First-principles data

According to r²SCAN, Eu2H3Cl [P-3m1, #164] (at 300 kelvin) has a lattice thermal conductivity (κ_l) along [100] of 3.3 W/(m·K), a κ_lat (b axis) of 3.3 W/(m·K) and a lattice thermal conductivity κ_l in the c direction of 2.1 W/(m·K).